compound	space group	method	unscreened free-carrier plasma energy ħω_p [eV]	minimum unscreened plasma energy over polarizations [eV]	lowest volume plasmon energy E<sub>p</sub> [eV]	−ε<sub>1</sub>/ε<sub>2</sub> at 633 nm	solar absorptivity of the opaque material [%]	fraction of daylight transmitted by a 10-nm-thick film [%]
Zn<sub>4</sub>ZrSc	Immm	r²SCAN	4.35	4.02	14.78	0.36	44	38
In<sub>2</sub>Pd<sub>7</sub>Ca<sub>3</sub>	R-3m	r²SCAN	3.47	3.00	8.42	0.37	37	29